First-principles data

GW (G0W0@r²SCAN) run on magnesium metavanadate in No. 12 finished: calculated bandgap energy = 4.8 eV